First-principles data

VGaCGe (space group R3m, No. 160) by GGA-PBE → unit cell volume (hexagonal axes, 12 atoms) 187.3 Å³
ErMg (space group Pm-3m, No. 221) by MACE-MPA-0 (machine-learned potential) → conventional cell volume 53.31 Å³, number of formula units Z 1
alpha-magnesium orthosilicate by r²SCAN → cell volume (28 atoms) 289.2 Å³, volume per atom 10.33 Å³
Ca3LaMnBi5 (space group Pmm2) by r²SCAN → unit cell volume (Z = 8) 2582 Å³